Calculated properties

compound & space group & case & method & remark & ΔHf [eV/atom] & experiment \\
\hline
AlB2-type VB2 & P6/mmm & - & PBEsol & - & -0.80 & formation enthalpy = -203.9 kJ/mol (hexagonal) \\
orthorhombic NbW2Si6 & Fmmm & - & r2SCAN & - & -0.35 & - \\
monoclinic Ru2RbCsS4 & Cm & - & r²SCAN+rVV10 & - & -0.80 & - \\
B20 CrSi & - & - & HSE06 & - & 0.25 & formation enthalpy = -53.3 kJ/mol (298 K, Knudsen effusion mass spectrometry) \\
monoclinic Zn5Pt & C2/m & - & r2SCAN & - & -0.27 & - \\
cubic InIrRhTi & F-43m & - & PET-OMAD-S (machine-learned potential) & - & -0.58 & - \\
L10 IrTi & - & - & PBEsol & - & -0.85 & - \\
orthorhombic SnNi2Sc2 & Cmmm & - & r2SCAN & - & -0.59 & - \\
orthorhombic BiIn3Au2Pd10 & Pmmm & - & TM & doubtful: it includes the strain energy of another functional's geometry & -0.43 & - \\
rhombohedral PuAc3K4S8 & R-3m & - & r²SCAN+rVV10 & - & -2.13 & - \\
AgCuZnSiTe4 & Pc & - & r2SCAN & - & -0.22 & - \\
tetragonal Ga3PAs2 & I-4m2 & - & PBEsol & - & -0.34 & - \\
rhombohedral W2MnLa2Ba2O12 & R-3m & - & r²SCAN+U & - & -2.98 & - \\
tetragonal AuAg2SbTe4 & I-42m & - & r²SCAN+SOC & - & -0.03 & - \\
MoS0.229Se1.771 & R3m & substitutionally disordered alloy & r²SCAN+rVV10 & - & -0.78 & - \\
malayaite (SnCaSiO5) & - & - & r2SCAN & - & -2.75 & - \\
trigonal MgGeZnSe3 & P3m1 & - & r2SCAN & - & -0.69 & - \\
NaNiPS4 & I4/mcm & - & r2SCAN & - & -0.66 & - \\
SrVHTeO6 & P21/c & - & r2SCAN & - & -2.16 & - \\
monoclinic SnPuBr5 & P21/m & - & r²SCAN+rVV10 & - & -1.42 & - \\
celestine (SrSO4) & Pnma & - & revPBE+D3 & - & -2.24 & formation enthalpy = -346.5 kcal/mol (298 K, precipitate) \\
monoclinic CrSbSe4 & C2/m & - & r²SCAN+rVV10 & - & -0.47 & - \\
tetragonal Ag3PO4 & I-42m & - & r2SCAN & - & -1.20 & Ag3PO4 (cubic, P-43n): formation enthalpy = -990 kJ/mol (298 K) \\
orthorhombic BaIBr & Pnma & - & r²SCAN+rVV10 & - & -2.37 & - \\
orthorhombic MoScMgO4 & Imma & - & r²SCAN+U & - & -2.96 & - \\
hexagonal GeSb4Te7 & - & - & r²SCAN+rVV10 & - & -0.12 & formation enthalpy = -135.32 kJ/mol (layered tetradymite-like, 298 K, silver-saturated, extrapolated from 455-505 K, EMF of galvanic cells) \\
triclinic Hf3CeO8 & P-1 & - & r2SCAN & - & -3.72 & - \\
triclinic C15H12O7 & P-1 & - & r²SCAN+rVV10 & - & -0.38 & - \\
cubic RuFe4Ta & F-43m & - & r2SCAN & - & -0.06 & - \\
hexagonal NiCsBr3 & P63/mmc & - & mBEEF & doubtful: it includes the strain energy of another functional's geometry & -1.34 & - \\
monoclinic Pb5Te6 & C2/m & - & r²SCAN+rVV10 & - & -0.33 & - \\
tetragonal Cu2La3 & I4/mmm & - & r2SCAN & - & -0.09 & - \\